Calculated properties

crystal  space group  case  method  result
MgAl2Se4  R-3m  interstitial H, in the growth that favours it most  r2SCAN+rVV10 with HSE06 band edges  formation energy with Fermi level at valence band top (charge +1) 0.51 eV; formation energy with Fermi level at valence band top (charge -1) 2.35 eV
C10H8ClCuN2S  P-1  -  r2SCAN+rVV10  mean Bader basin volume (N) 11.8 Å³; mean Bader basin volume (H) 6.0 Å³; mean Bader basin volume (Cu) 13.2 Å³; mean Bader basin volume (C) 10.7 Å³; mean Bader basin volume (S) 25.5 Å³; mean Bader basin volume (Cl) 30.0 Å³